DFT results

When CdZnSnSe4 [I-4, tetragonal] (under biaxial strain of +2% in the (001) plane) is calculated with r²SCAN (remark: doubtful), the static dielectric constant is 10.5.
We ran r²SCAN on ZnCo2Se4 [Fd-3m, cubic] and found that its static dielectric constant is 15.5.
When AgNiScF6 [P-31c, trigonal] is calculated with r2SCAN+U and HSE06, the static dielectric constant is 6.5.
When Ba2P2TeO9 [P-1] is calculated with r²SCAN, the static dielectric constant is 11.8.
We ran r2SCAN+rVV10 and PBEsol+U on Cs2MnSnTe4 [Fddd, orthorhombic] and found that its static dielectric constant is 9.9.
We ran r²SCAN on Li2SnF6 [P321] and found that its static dielectric constant is 6.7.
When Zr2TiPt4Sb4 [I-42m, tetragonal] is calculated with r²SCAN, the static dielectric constant is 19.7.
When NaLiTiF6 [P312, trigonal] is calculated with PBEsol, the static dielectric constant is 12.7.
We ran PBEsol on α-rhombohedral B (+2.4% (0001) biaxial strain, out-of-plane dimension fixed) and found that its static dielectric constant is 9.6. Experimentally, unstrained B (β-B, R-3m) has a static permittivity of 13 (at 0.5 MHz).
When Gd3InO6 [Cmc2_1, orthorhombic] is calculated with r2SCAN and HSE06, the static dielectric constant is 15.7.
We ran r2SCAN and r2SCAN+rVV10 on MgCdTe2 [P3m1] and found that its static dielectric constant is 8.6.
We ran r²SCAN on ordered Hg0.5Zn0.5S [Pmn2_1, orthorhombic] and found that its static dielectric constant is 13.6.